ThCoGe [Pnma] by r²SCAN => net magnetic moment μ 0.3 μB/atom
Tl$_4$HgTe$_3$ [Iba2] by r2SCAN+rVV10 => ΔH$_f$ -0.3 eV/atom
Li$_5$Zn$_2$ [R$\bar{3}$m] by LDA => near-Fermi-level density of states (DOS, window half-width ≈ 0.2 eV) 0.425 states/eV per atom
FeIn2GaTe4 [C2] by r2SCAN+rVV10 => mass per unit volume 6.05 g/cc, decomposition energy ΔE$_d$ (compound minus competing phases) 166 meV per atom, atomization energy per atom 3.11 eV/atom
NiVOF$_5$ [P$\bar{1}$] by r2SCAN+U+rVV10 => V/N 11 Å^3/atom
Ge$_3$AsP$_2$, atomically thin sheet by MACE-MPA-0+D3(BJ) (machine-learned potential) => enthalpy of mixing from the two-dimensional end members GeP and GeAs of the same structure type -2.903 meV per atom
Li$_4$Fe$_3$O$_8$ [C2] by r2SCAN+U => V/N 9 Å^3/atom
AgCuAl [P3m1] by EAM (force field) => elastic stiffness constant C$_{44}$ 32.81 GPa, isotropic Poisson ratio (VRH) 0.360, polycrystalline longitudinal elastic wave velocity v$_l$ 4.874 km/s, transverse acoustic velocity v$_T$ in polycrystalline form 2.282 km/s, Debye temperature (elastic) 307.7 K
HgIrF6 [R-3] by r²SCAN => ΔH$_f$ -1.6 eV/atom
B$_4$P$_3$N [P$\bar{4}$3m] by LDA => ΔH$_f$ -0.4 eV/atom
Mn$_3$Sb [I4/mmm] by GGA-PBE => net magnetic moment μ 0.3 μB/atom
Ca$_2$Pd$_4$P$_3$ [I$\bar{4}$m2] by r²SCAN => solar absorption efficiency of a flat surface 49 %, localized surface plasmon resonance quality factor −ε$_1$/ε$_2$ at 800 nm 0.00, 800 nm reflectivity 53 %, visible light transmittance of a film 10 nm thick 36 %, reflectance contrast between polarisations at 800 nm 1 points, principal plasma energy ratio ħω_p,mid/ħω_p,max 1
YSeI [Pmmn] by r²SCAN => r2SCAN hole effective mass averaged in the layer plane 0.87 m0
Ca$_3$Ru$_2$Ga$_2$Si$_4$ [Immm] by r²SCAN => elastic shear modulus 56 GPa, Young's modulus of elasticity 139 GPa
NaLa$_3$CdO$_6$ [R$\bar{3}$c], compare: mixture by GGA-PBEsol => V$_0$ (PBEsol) 14.61 Å^3/atom, energy of formation ΔE$_f$ (GGA-PBEsol) -2.710 eV/atom
TiCuSiAs [P4/nmm] by GGA-PBEsol => phonon contribution to the resistivity at room temperature along the best-conducting axis 21.85 μΩ·cm, electrical resistivity anisotropy ratio (max/min) 2.64, Ziman resistivity ρ$_e$-ph at T = 77 K 2.51 μΩ·cm, phonon-limited temperature coefficient of resistivity α (300 K) 0.41 % per K, τ$_{Drude}$(300 K) 20.3 fs, plasma frequency (PBEsol) 2.95 eV